pyrochlore Sn₂Ta₂O₇, valence-band holes
functional: HSE06 with spin–orbit coupling
remark: The holes are so heavy that they may hop rather than move in bands, which the calculation assumes
Seebeck coefficient S at T = 300 K and doping concentration 1e+18 cm⁻³: 792 μV K⁻¹
Seebeck coefficient S at T = 300 K and doping concentration 1e+19 cm⁻³: 594 μV K⁻¹
Seebeck coefficient S at T = 300 K and doping concentration 1e+20 cm⁻³: 396 μV K⁻¹
Seebeck coefficient S at T = 300 K and doping concentration 1e+21 cm⁻³: 201 μV K⁻¹

Cu₅Al₂ [Cccm, orthorhombic]
functional: r²SCAN
orbital-resolved DOS at E_F for Cu 3d (eV⁻¹ per Cu atom): 0.097
orbital-resolved DOS at E_F for Al 3p (eV⁻¹ per Al atom): 0.43

InMo3Se3 [P63/m]
functional: HSE06 with spin–orbit coupling
thermopower of the undoped material at 600 K assuming DOS-proportional scattering: -2 μV K⁻¹
thermopower of the undoped material at 900 K assuming DOS-proportional scattering: 1 μV K⁻¹

tetragonal YSi₂ (001) on a tetragonal Cu₂ZnGeSe₄ (001) substrate
functional: r2SCAN+rVV10 with HSE06 band edges
remark: this method failed a lab check: a barrier's change between two metals on one substrate
φ_Bn: 0.134 eV
φ_Bp: 0.662 eV

La₂Au₃InGa₄ [P-4m2, tetragonal]
functional: r²SCAN
remark: metallic, and in good metals electrons carry most of the heat
Pugh's ratio B/G: 2.36
P-wave velocity V_P: 3.86 km s⁻¹
shear wave velocity: 2.01 km s⁻¹
v_m: 2.25 km s⁻¹
θ_D: 241 K
minimum lattice thermal conductivity κ_min: 0.57 W/m·K

Ti₃GeO₈ [C222, orthorhombic]
functional: r²SCAN
percent expansion of the a axis for 1% volume expansion: 0.23
relative change in lattice constant b (%) for a volume expansion of 1%: 0.55
percentage change in lattice constant c for a volume change of 1%: 0.23

Ba₂CuTeO₆ [I4/mmm, tetragonal], absolute temperature 600 K
functional: r²SCAN
κ_L,a: 2.3 W/m·K
b-direction phonon thermal conductivity k_ph: 2.3 W/m·K
κ_lat (c axis): 1.2 W/m·K

MgCu₄Al₈ [I4/mmm, tetragonal]
functional: r²SCAN
position of the reflectivity dip: 670 nm
reflectivity at the dip: 72 %

Zn₃Fe₈GaO₁₆ [Pm, monoclinic]
functional: r2SCAN+U
mean atomic volume: 10.8 Å^3/atom

Pt₃SSe₂Te₃ [P3m1, trigonal]
functional: r2SCAN+D3(BJ)
lowest q = 0 optical phonon frequency ν_opt (minus sign if imaginary): 26.83 cm^-1

In2CrZr2Se6 [C2/m]
functional: HSE06
optical permittivity ε_opt: 12.2
refractive index: 3.49
optical anisotropy Δn: 0.437
normal-incidence reflectance below the band gap: 0.307
α_e: 53.6 Å³ per formula unit

W3TeSe5 [Cm]
functional: r2SCAN+rVV10
mean atomic volume: 21.7 Å^3/atom

BaInO₆I [P312, trigonal]
functional: LDA
remark: doubtful: it includes the strain energy of another functional's geometry
formation enthalpy: -1.80 eV per atom

YHfCoAs2 [P63mc]
functional: r²SCAN
band gap pressure coefficient: -6.7 meV/GPa
calculated V(dE_g/dV): 0.81 eV
calculated slope of the minimum direct gap vs. ln(V/V_0): 0.83 eV
hydrostatic bulk modulus: 120 GPa

Co₄Zn₃ [I4/mmm, tetragonal]
functional: r²SCAN
remark: metallic, and in good metals electrons carry most of the heat
Pugh's ratio B/G: 2.61
P-wave velocity V_P: 5.13 km s⁻¹
shear wave velocity: 2.58 km s⁻¹
v_m: 2.89 km s⁻¹
θ_D: 378 K
minimum lattice thermal conductivity κ_min: 1.1 W/m·K

Rb₂NaP [P6₃/mmc, hexagonal]
functional: r2SCAN+rVV10
average electron effective mass: 0.19 m0

Cs₂CaMnCl₆ [Fm-3m, cubic]
functional: r2SCAN+U+rVV10
average electron effective mass: 4.10 m0

CsTlPuO₄ [Imma, orthorhombic]
functional: r2SCAN+U
hull distance: 116 meV/atom
mass density: 7.12 g/cm3

NaIn₂UI₆ [R3, rhombohedral]
functional: r2SCAN+U
magnetization M: 0.30 μ_B/atom

fresnoite-type Rb₂V₃O₈
functional: r2SCAN+U+rVV10
formation enthalpy: -2.44 eV per atom

ScPd₂Si₂ [I4/mmm, tetragonal]
functional: r²SCAN
remark: metallic, and in good metals electrons carry most of the heat
Pugh's ratio B/G: 3.18
P-wave velocity V_P: 5.67 km s⁻¹
shear wave velocity: 2.67 km s⁻¹
v_m: 3.00 km s⁻¹
θ_D: 355 K
minimum lattice thermal conductivity κ_min: 0.96 W/m·K

CsInO₂ [Pna2₁, orthorhombic]
functional: r²SCAN
average electron effective mass: 0.38 m0

amorphous (ZnO)₀.₅₄₄(In₂O₃)₀.₁₈₃(ZrO₂)₀.₂₇₂
functional: r2SCAN+rVV10
remark: a learned potential made the glass
ρ: 6.06 g/cm3

La₂YNi₂B₂N₃ [I4/mmm, tetragonal]
functional: r²SCAN
formation enthalpy: -1.19 eV per atom